crystal; symmetry; functional; refractive index n (λ → ∞); high-frequency dielectric constant; optical constant n at 589 nm; birefringence in the long-wavelength limit; birefringence (λ = 589 nm); Abbe number (νd)
K2Mo2O5(C2O4)2·2H2O; P2_1/c; r2SCAN+U+rVV10 shifted to the HSE06 gap; 1.77; 3.12; 1.81; 0.197; 0.215; 27